DFT results

Te7Se2 in P1 | PBE | unit cell volume (9 atoms) 300.3 Å³